Calculated properties

With r2SCAN+rVV10, we obtain for CoMn (Pm$\bar{3}$m) a total magnetic moment of 4.04 μB per formula unit.
With r2SCAN+rVV10, we obtain for stannite-type Cu$_{2}$CdSnSe$_{4}$ a total magnetic moment of 0.00 μB per formula unit.
With r²SCAN, we obtain for K4LiMgTaNiAs4 (I222) a total magnetic moment of 0.00 μB per formula unit.
Calculations on B2 CoFe with GGA-PBEsol yield a total magnetic moment of 4.47 μB per formula unit.
With r²SCAN, we obtain for HfAuGa (P$\bar{6}$m2) a total magnetic moment of 0.00 μB per formula unit.
Calculations on Rb$_{2}$RuO$_{4}$ (Pnma) with r²SCAN yield a total magnetic moment of 0.00 μB per formula unit.
Calculations on GaSBr (Pca21) with GGA-PBE yield a total magnetic moment of 0.00 μB per formula unit.
Calculations on MgLu$_{2}$IrO$_{6}$ (R$\bar{3}$) with PBEsol+U (remark: another spin order may be lower) yield a total magnetic moment of 0.85 μB per formula unit.
Calculations on BaCa$_{2}$(AsO$_{4}$)$_{2}$ (R$\bar{3}$) with HSE yield a total magnetic moment of 0.00 μB per formula unit.
Calculations on MnAlPb (P4/nmm) with DFT-LDA (remark: another spin order may be lower) yield a total magnetic moment of 1.96 μB per formula unit.
Calculations on Mg$_{2}$VMn$_{2}$O$_{8}$ (Pmn2$_{1}$) with PBE+U (remark: another spin order may be lower) yield a total magnetic moment of 6.99 μB per formula unit.
Calculations on Lu$_{2}$NiPd (P4/mmm) with r²SCAN yield a total magnetic moment of 0.00 μB per formula unit.
Calculations on CrPt$_{5}$ (P4/mmm) with r2SCAN+rVV10 (remark: another spin order may be lower) yield a total magnetic moment of 2.36 μB per formula unit.
With PBE+U, we obtain for CsFeZrO$_{4}$ (Imm2) a total magnetic moment of 0.00 μB per formula unit.
Calculations on CaRh$_{2}$O$_{6}$ (P$\bar{3}$1m) with DFT-LDA (remark: other calculations of this phase find no net moment) yield a total magnetic moment of 1.65 μB per formula unit.
Calculations on MgSn5N4 (R-3m) with r2SCAN+rVV10 yield a total magnetic moment of 0.00 μB per formula unit.